First-principles data

1. C12H11Br4NO2 (P2_1, #4): r2SCAN+rVV10 hole mass (along b) 14 m_e, hole mass (along c) 17 m_e, hole mass (normal to the bc plane) 31 m_e
2. Br3ClSe (Pmn2_1, #31): r2SCAN+rVV10 hole mass (along a) 0.56 m_e, hole mass (along c) 1.6 m_e, hole mass (along b) 6.8 m_e
3. As2Cs5Li (P6_3/mmc, #194): r2SCAN+rVV10 hole mass (in the ab plane) 1.9 m_e, hole mass (along c) 7.9 m_e
4. FrInH4 (I41/amd): r²SCAN hole mass (in the ab plane) 1.6 m_e, hole mass (along c) 1.7 m_e